HSE06 run on Sc2SnTe4 (Cmmm) finished: energy of formation = -1.0 eV per atom
r2SCAN+SOC run on Bi₇O₅F₁₁ (C2, #5), holes (remark: The holes are so heavy that they may hop rather than move in bands, which the calculation assumes) finished: highest power factor over relaxation time (300 K) = 7.9 ×10¹⁰ W/(m K² s), highest power factor over relaxation time (600 K) = 7.3 ×10¹⁰ W/(m K² s)